When Ir9SrY2 (space group R-3m) is calculated with r2SCAN, the formation energy is -0.51 eV per atom. We ran r2SCAN on SbP3O9 (space group C2221) and found that its formation energy is -2.09 eV per atom.